Computed values

a photodiode's simulation (drift-diffusion, with HSE06's gap and AMSET on r2SCAN's bands) predicts that orthorhombic samarium scandium oxide (SmScO3) (Pnma, No. 62) has a bandwidth-efficiency product of 0.00 GHz and a quantum efficiency at 266 nm of 0.00 %.